r²SCAN+rVV10 run on Ca3SiO [Pnma] finished: total magnetic moment = 0.00 μB/formula unit
DFT (r2SCAN) run on orthorhombic Fe1 Mn2 Sb2 [Ibam] finished: total magnetic moment = 6.0 μB/formula unit